Computed values

trigonal elemental selenium, temperature: 600 K
functional: r²SCAN+rVV10
median phonon MFP for thermal transport: 5.4 nm
median group velocity of heat-carrying phonons: 1.8 km s⁻¹
median lifetime of heat-carrying phonons: 2.9 ps

CoRh2Pt in I-4m2, with the lattice vectors of RuRh2Pt
functional: PBEsol
lowest optical phonon frequency at Γ (imaginary shown as negative): 133.5 cm-1

NiUO4 in Imma, at 300 K
functional: r²SCAN+U
a-axis phonon thermal conductivity κph: 7.3 W m-1 K-1
lattice thermal conductivity κl in the b direction: 7.3 W m-1 K-1
lattice thermal conductivity along the c axis: 5.9 W m-1 K-1

hexagonal WN (10-12) grown on cubic ZnSe (100)
functional: r²SCAN+rVV10
remark: this method failed a lab check: work of separation
work per unit area to separate the interface into two free surfaces: 2.55 J/m2